{"formula": "delafossite GaCuO2", "sg": "No. 166", "xc": "r2SCAN+U", "share of the heat-carrying phonons' scattering that is by four-phonon collisions at 300 K by the Boltzmann equation in r2SCAN+U [%]": 13.9}
{"formula": "orthorhombic MgLiAsO4", "sg": "No. 62", "xc": "r2SCAN+U", "share of the heat-carrying phonons' scattering that is by four-phonon collisions at 300 K by the Boltzmann equation in r2SCAN+U [%]": 15.3}
{"formula": "rhombohedral CoMg3O4", "sg": "No. 166", "case": "temperature: 300", "xc": "r2SCAN+U", "share of the heat-carrying phonons' scattering that is by four-phonon collisions at 300 K by the Boltzmann equation in r2SCAN+U [%]": 7.0, "free path beyond which half of the heat is carried at 300 K by the Boltzmann equation in r2SCAN+U [nm]": 24.0, "rise in the lattice thermal conductivity in r2SCAN+U at 300 K with one isotope of each element [%]": 5.1}
{"formula": "CoMoTeO6", "sg": "P21212", "xc": "r2SCAN+U+rVV10", "share of the heat-carrying phonons' scattering that is by four-phonon collisions at 300 K by the Boltzmann equation in r2SCAN+U [%]": 10.0, "free path beyond which half of the heat is carried at 300 K by the Boltzmann equation in r2SCAN+U [nm]": 12.8}